ordered Ga0.25Al0.75N (10-10) [P63mc, hexagonal], against: CdTe
functional: r2SCAN+rVV10
surface ionisation potential from a semi-local functional: 6.24 eV
surface χ (semilocal DFT): 2.26 eV

Ra3Mo2O9 (01-12) [R-3c, rhombohedral], against: GaAs
functional: r2SCAN
surface ionisation potential from a semi-local functional: 5.93 eV
surface χ (semilocal DFT): 2.69 eV

rutile GeO2 (1 0 0)
functional: r2SCAN+rVV10
surface ionisation potential from a semi-local functional: 8.65 eV
surface χ (semilocal DFT): 6.08 eV